Computed values

r2SCAN run on Co3NiAu2Cu2N2 in Fmmm (remark: another spin order may be lower) finished: magnetic moment = 4.94 μB per formula unit